Simulation summary

formula  space group  functional  volume of the conventional unit cell [Å³]  number of atoms in the cell
trigonal In2Ga3AlSb6  P3m1, trigonal  SevenNet-0+D3(BJ) (machine-learned potential)  370.1  12